- amorphous carbon-hydrogen (91 at.% C and 9 at.% H, density 3.035 g/cm³): r²SCAN+rVV10 (remark: a learned potential made the glass) Young's modulus 680.880 GPa, mean coordination 3.714, mean bond length 1.518 Å, formation energy 0.537 eV/atom, pressure 12.114 GPa
- amorphous boron-nitrogen-hydrogen (67 at.% B, 9 at.% N and 24 at.% H, density 1.426 g/cm³): r²SCAN+rVV10 (remark: a learned potential made the glass) Young's modulus 81.194 GPa, mean coordination 5.275, mean bond length 1.745 Å, formation energy -0.090 eV/atom, pressure -1.278 GPa
- amorphous Si83N17 at 2.543 g/cm³: r²SCAN+rVV10 (remark: a learned potential made the glass) Young's modulus 132 GPa, mean coordination 3.83, mean bond length 2.188 Å, formation energy -0.0587 eV/atom, pressure 2.2 GPa
- amorphous B0.62N0.29C0.09 (density 3.236 g/cm³): r²SCAN+rVV10 (remark: a learned potential made the glass) Young's modulus 668.056 GPa, mean coordination 4.507, mean bond length 1.619 Å, formation energy -0.314 eV/atom, pressure 28.203 GPa
- amorphous silicon-carbon-hydrogen (56 at.% Si, 10 at.% C and 34 at.% H, density 2.097 g/cm³): r²SCAN+rVV10 (remark: a learned potential made the glass) Young's modulus 84.5 GPa, mean coordination 4.02, mean bond length 2.283 Å, formation energy 0.130 eV/atom, pressure 3.0 GPa